First-principles data

crystal; space group; functional; energy of the lowest non-altermagnetic order relative to the lowest altermagnetic order [meV per magnetic atom]
Na2MnFe2(PO4)3; C2/c; r2SCAN+U; -1.2